Calculated properties

compound	space group	case	theory	result
Cu2CoTi3(PO4)6	P1	-	r2SCAN+U	hull distance 45 meV atom⁻¹; D_calc 3.44 g/cc
Ta6AuSb	P-4m2	-	LAK	near-Fermi-level density of states (DOS, window half-width ≈ 0.4 eV) 0.820 states/eV per atom
K2Hg(BrO3)2(NO3)2	Pnnm	-	r2SCAN meta-GGA	highest N NQR frequency 0.114 MHz; Br-site Vzz -44.5 ×10²¹ V/m²; ηQ(Br) 0.05; Br NQCC (absolute value) 332 MHz; highest Br NQR frequency 166 MHz
CaCu2Si	P63/mmc	-	r2SCAN meta-GGA	interband imaginary permittivity ε″ at 3 eV 8.3; interband imaginary permittivity ε″ at 5 eV 6.2
KMnGeF5	C2/c	-	HSE06 hybrid DFT	computed Eg 4.84 eV
α-bismuth telluride	-	electron transport	HSE06 with spin–orbit coupling	Seebeck coefficient α for a doping density of 1e+19/cm³ at 600 K -71 uV/K; Seebeck coefficient α for a doping density of 1e+20/cm³ at 600 K -87 uV/K
Ba2Pd3GaSn4	P-4m2	-	r2SCAN meta-GGA	Ba-site Vzz -4.31 ×10²¹ V/m²; ηQ(Ba) 0.89; Ba NQCC (absolute value) 24.6 MHz; highest Ba NQR frequency 13.8 MHz; Ga-site Vzz -4.88 ×10²¹ V/m²; ηQ(Ga) 0.00
tetragonal perovskite strontium hafnate	-	-	mBEEF	mean atomic volume 13.6 Å³/atom
AgMg2GaS4	I-42m	-	HSE06 hybrid DFT	computed lowest direct bandgap 3.33 eV; computed energy gap including spin-orbit interaction 3.25 eV
SrPbF4	P4/mmm	-	r2SCAN shifted to the HSE06 gap with spin–orbit coupling	static refractive index n(0) 1.66; optical dielectric constant 2.75; n at 589 nm 1.68; optical birefringence (λ → ∞) 0.001; birefringence value (Δn) at λ = 589 nm 0.002; Abbe's number 41
cobalt monosilicide (CoSi)	P21/c	(011) face, NSP calculation	r2SCAN meta-GGA	surface energy per unit area 1.99 J/m2
antifluorite potassium hexachloroplatinate	-	O substitutional on Cl (O_Cl)	r2SCAN+rVV10 with HSE06 band edges	(0/-1) thermodynamic transition level above the valence band edge 2.84 eV; (0/-1) thermodynamic transition level below the conduction band edge 0.23 eV
CdZnO2	P63/mmc	-	r2SCAN meta-GGA	minimum optical phonon frequency ω_min at the Γ point (imaginary modes negative) -26.68 cm^-1
Ag2MgGeS4	I-4	Sb substitutional on Ge (Sb_Ge)	r2SCAN with HSE06 band edges	N_unpaired (q = +1) 0.00; N_unpaired (q = 0) 1; N_unpaired (q = -1) 0.00
Li2PtGa	F-43m	-	r2SCAN meta-GGA	D_calc 8.50 g/cc; ΔE vs. competing phases -46 meV atom⁻¹; cohesive energy (E_coh) 3.61 eV atom⁻¹; density of states at the Fermi energy 0.33 per eV per atom
BaLa4Al5	P4/mmm	-	r2SCAN meta-GGA	mean Bader basin volume V_Bader of Ba 29.8 Å3; mean Bader basin volume V_Bader of La 25.7 Å3; mean Bader basin volume V_Bader of Al 31.9 Å3